We ran r2SCAN+rVV10 on a (111) slab of Pd<sub>3</sub>Pb<sub>3</sub>Bi<sub>4</sub> (Fmmm, no. 69) (remark: perhaps lowered by a distortion) and found that its surface energy is 0.55 J/m². We ran r2SCAN+rVV10 on the (11-1) surface of RuSbS (P21/c) and found that its surface energy is 1.51 J/m². We ran r²SCAN on a (100) slab of Y<sub>5</sub>Ir<sub>2</sub>O<sub>12</sub> (C2/m, no. 12) (outermost layer 2 Y, subsurface 2 O) and found that its surface energy is 1.58 J/m². We ran r2SCAN+rVV10 on a (001) slab of AcBiSe (I4/mmm, no. 139) and found that its surface energy is 0.68 J/m².